DFT results

When hexagonal CuS(0001) grown on B2 NdZn(111) is calculated with r2SCAN+rVV10, the shortest distance across is 2.37 Å. We ran r2SCAN+rVV10 on D019 Ti<sub>3</sub>Al(10-10) grown on monoclinic Ta<sub>2</sub>O<sub>5</sub>(100) and found that its shortest distance across is 1.96 Å and its interface dipole is -1.11 eV.